crystal	space group	system	theory	remark	E − E(Immm ordering) [meV per atom]
Sc3As2Se	C2/m	C2/m order	HSE06	doubtful: it includes the strain energy of another functional's geometry	0.443